{"compound": "Sr2CoReO6", "space_group": "I4/m", "method": "r2SCAN", "net magnetic moment [μB/formula unit]": 0.00}
{"compound": "β-pyrochlore KOs₂O₆", "method": "revPBE", "net magnetic moment [μB per formula unit]": 0.00}
{"compound": "RaNbF6", "space_group": "R-3m", "method": "r2SCAN", "remark": "the magnetic order is undecided", "net magnetic moment [μB/formula unit]": 1.00}
{"compound": "monoclinic Mg₂MnP₂O₈", "space_group": "P2₁/c", "method": "PBE+U", "net moment [μB/formula unit]": 0.00}
{"compound": "tetragonal In₂Sn₂O₅", "space_group": "P4̄m2", "method": "r2SCAN+rVV10", "total spin moment per formula unit [μB]": 0.00}
{"compound": "monoclinic Ba₂CeUS₆", "space_group": "P2₁/c", "method": "r2SCAN+rVV10", "magnetic moment [μB/formula unit]": 0.00}
{"compound": "orthorhombic Tl₅MnF₉", "space_group": "Pmc2₁", "method": "r2SCAN", "remark": "another spin order may be lower", "M_tot [μB per formula unit]": 3.0}
{"compound": "monoclinic MgZnGa₂S₅", "space_group": "Pm", "method": "HSE06", "net magnetic moment [μB per formula unit]": 0.00}
{"compound": "cubic TiIrCoSi", "space_group": "F4̄3m", "method": "r2SCAN+SOC", "remark": "not the ground state", "magnetic moment [μB/formula unit]": 1.99}
{"compound": "monoclinic MnReB₈", "space_group": "P2/m", "method": "SCAN+rVV10", "remark": "another spin order may be lower", "total magnetic moment per formula unit [μB]": 0.84}
{"compound": "rhombohedral Rb₂Ca(TeO₃)₂", "space_group": "R3̄m", "method": "r2SCAN", "total spin moment per formula unit [μB]": 0.00}
{"compound": "monoclinic LiSbS₂", "space_group": "C2/c", "method": "HSE06", "net moment [μB/formula unit]": 0.00}